PBE0 run on elpasolite InKRb2F6 finished: unit cell volume = 779.2 Å³, number of formula units Z = 4
r2SCAN run on V2NbCN2 (Imm2) finished: unit cell volume (24 atoms) = 247.6 Å³
PET-OMat-S (machine-learned potential) run on MoHfC (P3m1, No. 156) finished: cell volume V = 42.55 Å³, number of atoms in the cell = 3
PBEsol run on AlGaMgS3Se (Cm, No. 8) finished: cell volume = 631.6 Å³, number of atoms in the cell = 28
r2SCAN+rVV10 run on neptunium diantimonide (NpSb2) (Cmce, No. 64) finished: unit cell volume = 677.5 Å³, number of atoms in the cell = 24
r2SCAN run on NiRuSi2 (P4/mmm, No. 123) finished: unit cell volume (4 atoms) = 46.78 Å³
PET-OMat-S (machine-learned potential) run on In5RuSc (P4/mmm, No. 123) finished: unit cell volume = 157.0 Å³, number of atoms in the cell = 7, volume per atom = 22.42 Å³
HSE06 run on Ba5Nb4O15 (P-3m1) finished: cell volume (Z = 1) = 343.2 Å³, volume per atom = 14.30 Å³
r2SCAN run on Li11Ba2Cd6 (R-3m) finished: volume of the unit cell (hexagonal axes, 57 atoms) = 1340 Å³
LAK run on GeSi2 (Imm2, No. 44) finished: unit cell volume = 257.2 Å³, number of atoms in the cell = 12
PBE+D3(BJ) run on ReTiS3Se (P3m1, No. 156) finished: volume of the conventional unit cell = 110.7 Å³, number of atoms in the cell = 6
r2SCAN run on KO3 (Imm2) finished: conventional cell volume = 148.3 Å³, number of formula units Z = 2
SevenNet-0 (machine-learned potential) run on PbSn2SiO8 (P2, No. 3) finished: conventional cell volume (12 atoms) = 139.4 Å³, volume per atom = 11.62 Å³
r2SCAN run on Na3Ni2O5 (C2/m) finished: cell volume V (Z = 4) = 401.2 Å³
r2SCAN+rVV10 run on Ga2EuBr8 (C2/m, No. 12) finished: volume of the conventional unit cell = 740.5 Å³, number of atoms in the cell = 22
LDA run on Sb2O2S (Pnnm) (remark: doubtful: it relaxed to a cell whose proportions differ from the given one's by over 8%) finished: unit cell volume (10 atoms) = 161.6 Å³